SiSb2Te4 (R-3m) | r²SCAN+rVV10 (remark: without LO-TO splitting) | highest-frequency Γ mode without LO–TO splitting 231 cm^-1
lanthanum oxyorthosilicate (P2₁/c) | r²SCAN | r.m.s. amplitude of vibration of lanthanum parallel to the a axis at 298 K 0.072 Å | root-mean-square displacement of lanthanum atoms along b at 298 K 0.071 Å | rms displacement of La along c at 298 K 0.081 Å | r.m.s. amplitude of vibration of silicon parallel to the a axis at 298 K 0.074 Å | root-mean-square displacement of silicon atoms along b at 298 K 0.066 Å | rms displacement of Si along c at 298 K 0.067 Å
ZnNi₂Ti₅Zr₂ (P4/mbm) | r²SCAN | D(E_F) 0.98 per eV per atom
TiNbCo5Al (P4/mmm), neutral Al vacancy, 32-atom cell | r²SCAN | average DOS within approximately ±0.4 eV of the Fermi level 0.490 states/eV per atom | spin polarization near the Fermi level -31.93 % | total magnetic moment per cell 6.358 μ_B | largest single-site spin moment (m_max) 1.324 μ_B
Cr₂MnTe₄ (Fd3̄m) | r²SCAN+rVV10 | Te-site field-gradient asymmetry parameter 0.00
LuCaPO (R-3m) | PBEsol | m_h* (harmonic average over directions) 1.721 m_0 | G_VRH 25.32 GPa | E_VRH 66.68 GPa | elastic stiffness c11 92.08 GPa | elastic stiffness c12 51.32 GPa
Rb₂Al₂O₉As₂ (P1̄) | r²SCAN shifted to the HSE06 gap | n_∞ 1.58 | optical permittivity ε_opt 2.49 | n at 589 nm 1.59 | long-wavelength birefringence 0.030 | Δn at 589 nm 0.031 | V_d 61
CBrN (Pmmn) | HSE06+BSE | binding energy E_b of the lowest-energy direct exciton 2.486 eV | energy of the lowest optically active exciton 4.052 eV | n at 589 nm including e–h interaction 1.776
BeZnO₂ (Pna2₁) | HSE06 (remark: or more) | minimum vertical separation between the two lowest conduction bands near the CBM (HSE06) 3 eV
glassy C₈₉H₁₁ (mass density 2.505 g cm⁻³) | r²SCAN+rVV10 (remark: a learned potential made the glass) | modulus of elasticity in tension 377.489 GPa | average number of nearest neighbors per atom 3.299 | average bond length 1.464 Å | energy of formation 0.484 eV per atom | P 5.535 GPa
PdNb (Pmma) | r²SCAN | S-wave velocity of the polycrystalline material 1.913 km/s | θ_D^el 255.6 K
NbRbCl₆ (C2/c) | r²SCAN+rVV10 | electron density-of-states effective mass 4.8 m_0 | N_c at 300 K 2.6e+20 cm^-3 | energy offset of the second conduction band from the first 0.00 eV | hole mass 6.5 m_0 | density-of-states mass m_d* for holes 17 m_0 | valence-band effective DOS at 300 K 1.8e+21 cm^-3
Al₅AuRu₄ (P4/mmm) | r²SCAN | Ru–Al nearest-neighbor distance 2.49 Å | Au–Al nearest-neighbor distance 2.76 Å
Ga₂CuAgSe₄ (I4̄), nitrogen atom occupying a selenium lattice site | DD-RSH-CAM | trap level E_t − E_v (0/-1) 0.99 eV | trap depth E_c − E_t (0/-1) 0.83 eV
La₄Sb₂AsN₂ (C2/m) | r²SCAN+rVV10 | elastic modulus c46 -2.5 GPa
LiSrSb (Pnma) | HSE06 + spin-orbit coupling | thermoelectric power of the undoped crystal at 600 K 78 μV/K | thermoelectric power of the undoped crystal at 900 K 28 μV/K